RhBa$_{3}$Se$_{5}$ (P2$_{1}$/m), ISPIN = 1 by r²SCAN → volume 31 A^3/atom
chalcopyrite SnBeAs$_{2}$ by Boltzmann equation in r²SCAN → r2SCAN BTE coherent share of κ$_{lat}$ at 300 K 0.40 %, ratio of largest to smallest principal lattice thermal conductivity at 300 K from the phonon Boltzmann equation at the r²SCAN level 1.11, minimum over directions of the lattice thermal conductivity κ$_{l}$ at 300 K from r2SCAN Boltzmann transport 24.05 W/mK, ⟨Γ/ω⟩ (phonon BTE, r2SCAN, 300 K) 0.27 %, avg. lattice thermal conductivity (LTC) at 300 K with the r2SCAN meta-GGA 25.8 W/mK
Ca6Al2O (C2/m), (31-1) surface by r²SCAN → γ$_{surf}$ 0.6 J/m2
Al$_{3}$TiSc$_{2}$ (Imma) by r²SCAN → maximum ρλ over the transport axes 48.5 ×10⁻¹⁶ Ω m²
tungsten diselenide (P-6m2) by r²SCAN and r²SCAN+rVV10 (remark: signs depend on the cell's orientation) → Pockels tensor component r$_{22}$ -0.15 pm/V
rock salt tin antimonide by the relaxation of a second structure type (r²SCAN+rVV10) → change in DFT band gap on going to the zinc-blende structure 0.00 eV, volume change on transformation to the zinc-blende structure 37.7 %
film of orthorhombic AlInN$_{2}$(010) [wurtzite (10-10)] on orthorhombic TlF(100) by r²SCAN+rVV10 with HSE06 band edges → valence band step from TlF to AlInN$_{2}$ 0.788 eV, conduction band step from TlF to AlInN$_{2}$ -0.192 eV
AcBO$_{3}$ (Pnma) by r²SCAN → minimum boron–oxygen bond distance d$_{min}$ 1.37 Å, minimum actinium–oxygen bond distance d$_{min}$ 2.55 Å
1T-Nb2CS2 (P-3m1) by r²SCAN → plasma frequency along the a axis 4.7 eV, plasma frequency ω$_{p}$ along c 0.86 eV
KSr2OsO5 (Immm) by r²SCAN → electron effective mass m* 1.90 mₑ
AlIn$_{2}$N$_{3}$ (Cmc2$_{1}$), nitrogen vacancy ($\mathrm{V_{N}}$), 8b position, fractional coordinates 0.15, 0.18, 0.6 by DD-RSH-CAM → E(3+/2+) - E$_{VBM}$ 0.64 eV, E$_{CBM}$ - E(3+/2+) 1.68 eV, E(2+/1+) - E$_{VBM}$ 0.70 eV, E$_{CBM}$ - E(2+/1+) 1.62 eV, E(1+/0) - E$_{VBM}$ 2.30 eV, E$_{CBM}$ - E(1+/0) 0.02 eV
Al$_{2}$AuFe (P4/mmm) by r²SCAN → minimum iron–aluminum bond distance d$_{min}$ 2.51 Å, minimum gold–aluminum bond distance d$_{min}$ 2.74 Å
HgK (P-1) by r²SCAN → K 3p PDOS per atom integrated over occupied states 6.0, mean energy of the filled potassium 3p states measured from the Fermi level -15.75 eV, Hg 5d PDOS per atom integrated over occupied states 10, mean energy of the filled mercury 5d states measured from the Fermi level -7.58 eV
Ru$_{4}$Cu$_{3}$LaO$_{12}$ (Im-3) by r²SCAN → G 90.4 GPa, Young's modulus E 240 GPa, Poisson's ratio 0.33, ρ 7.37 g/cm³, hydrostatic bulk modulus 234 GPa, universal anisotropy index A^U 0.30
In$_{2}$BiCsBr$_{6}$ (R3) by r²SCAN+rVV10 → formation enthalpy -1.0 eV atom⁻¹
FeMg$_{2}$SrH$_{8}$ (P-3m1), calculated at 300 K by r²SCAN → a-axis phonon thermal conductivity κ$_{ph}$ 8.3 W/mK, κ$_{L}$ along b 8.3 W/mK, c-axis lattice thermal conductivity 4.8 W/mK
Zn$_{5}$HgMg$_{2}$Se$_{8}$ (P3m1), uniaxial strain ∥ [11-20]: +1.5% by HSE → lowest Γ-point phonon frequency excluding acoustic modes (imaginary reported as negative) 18.73 cm^-1
AmLi$_{3}$Br$_{6}$ (C2) by r²SCAN+rVV10 → valence band edge splitting ΔE$_{v}$ between spin channels 0.98 eV, conduction band edge splitting ΔE$_{c}$ between spin channels 2.64 eV
YZn$_{3}$ on AlSb(110) by r²SCAN with HSE06 band edges (remark: this method failed its lab check) → n-type Schottky barrier 0.95 eV, p-type Schottky barrier 0.63 eV
Zn$_{3}$Ni$_{7}$ (C2/m), moments aligned ferromagnetically by GGA-PBEsol → mean density of states in a window of roughly ±0.4 eV centred on E$_{F}$ 1.096 states/eV per atom, spin polarization ratio near the Fermi energy -24.18 %, maximum spin magnetic moment on a single atom 0.309 μB
WGa$_{11}$Se$_{30}$ (P1), (12-1) surface plane by r²SCAN+rVV10 (remark: may be polar) → γ$_{surf}$ 0.3 J/m2
Ru$_{3}$Co$_{3}$Nb$_{2}$ (Pmmm) by r²SCAN → volume 14 A^3/atom
TeSe2O6 (R3) by r²SCAN shifted to the HSE06 gap + spin-orbit coupling → static refractive index n(0) 2.24, electronic dielectric constant 5.04, 589 nm refractive index 2.51, long-wavelength Δn 0.221, birefringence Δn at 589 nm 0.444, direct absorption edge (α = 1 μm⁻¹) 2.02 eV
C54 titanium disilicide, diffusion of titanium-site manganese via titanium vacancies by r²SCAN → migration energy along [0 1 1] 4.08 eV, maximum saddle-point energy of jumps in which the solute moves 2.69 eV, upper bound on the 3D migration barrier 4.20 eV